Calculated properties

Sc3AlO6 (R-3) by r2SCAN, harmonic → edge wavenumber ratio ν_high/ν_low for the first gap in the r2SCAN lattice vibration spectrum (1 in the absence of a gap) 1, E_ZPE (r2SCAN) 75.7 meV/atom, r2SCAN vibrational entropy at 298 K 143 J/(mol K)